DFT results

According to r²SCAN, CaMn2Bi2 (P-3m1) has a CBM effective mass of 0.97 m_e.
According to r²SCAN, cubic Hf<sub>2</sub>TcOs (Fm-3m, #225) has a V/N of 17.0 A^3/atom.
According to DFT-LDA, trigonal PbBrI (P3m1, #156) (ε<sub>biax</sub> = -0.8% in the (0001) plane) has a lowest ω<sub>opt</sub>(Γ) (< 0 if imaginary) of 78.36 cm-1.
According to r²SCAN+rVV10, tetragonal Sc<sub>2</sub>Mo<sub>3</sub>Si<sub>3</sub> (I4/m, #87) has a spin polarization P of the electric current (P < 0 for minority spin) of 0.0 %, a Fermi speed of 2.47 10⁵ m/s, a minimum directional plasma frequency of 2.08 eV, a resistivity–mean free path product of 25.9 10⁻¹⁶ Ω m², a resistivity–mean free path product along the most favorable axis of 20.7 10⁻¹⁶ Ω m² and a ρλ along the worst axis of 29.5 10⁻¹⁶ Ω m².
At the r²SCAN level, monoclinic BaAlBO<sub>4</sub> (Cm, #8) shows a crystal density of 4.19 g/cm^3, an E<sub>hull</sub> (compound itself excluded from the hull) of 24 meV atom⁻¹ and a cohesion energy of 6.40 eV atom⁻¹.
According to time-dependent LDA, hexagonal Re<sub>3</sub>B<sub>4</sub>C (P-6m2, #187) has an energy loss at the strongest EEL peak by time-dependent density functional theory of 28.4 eV.
At the PET-MAD-S 1.6 (machine-learned potential) level, trigonal GaAl<sub>2</sub>P<sub>2</sub>As (P3m1, #156) (ε<sub>biax</sub> = +2% in the (0001) plane) shows an average lattice thermal conductivity at 300 K of 38.28 W/m·K, a basal-plane (⊥ c) lattice thermal conductivity at T = 300 K of 42.30 W/m·K, a lattice thermal conductivity κ<sub>L</sub> along c at 300 K of 30.23 W/m·K and an isotropic average of the lattice thermal conductivity tensor at 300 K in the absence of isotopic disorder of 38.81 W/m·K.
At the r²SCAN level, orthorhombic FeAsP (Pmn2<sub>1</sub>, #31) shows a K<sub>0</sub> of 167 GPa.
According to GGA-PBEsol, tetragonal CdIrSi<sub>3</sub> (I4mm, #107) has a heat of formation of -0.17 eV atom⁻¹.
According to r²SCAN, orthorhombic EuPdGa (Pnma, #62) has a rigidity modulus of 16 GPa and a Young's modulus of elasticity of 44 GPa.
According to GGA-PBEsol, β-NaN<sub>3</sub> (at 5 gigapascals) has a V/N of 12.5 A^3/atom.
At the r²SCAN level, α-Zr shows a bulk resistivity at room temperature of 42.0 μΩ·cm. Measurements on it find a resistivity of 41 μΩ cm (α, hcp, 298 K).
At the HSE level, tetragonal LuBiO<sub>4</sub> (I-4m2, #119) shows a heat of formation of -1.94 eV atom⁻¹.
At the GGA-PBEsol level, Ga2Al2P3As (P3m1) (remark: without LO-TO splitting) shows a highest phonon wavenumber at q = 0 (without LO–TO splitting) of 439 cm-1.
At the r²SCAN level, tetragonal BaCu<sub>2</sub>O<sub>3</sub> (I4<sub>1</sub>/amd, #141) shows a V/N of 14.4 A^3/atom.
According to DFT-LDA, an atomically thin sheet of orthorhombic Bi<sub>2</sub>PCl<sub>2</sub>I (Pmn2<sub>1</sub>, #31) (2-layer stack) has a cleavage energy E<sub>cl</sub> of 0.26 J m⁻².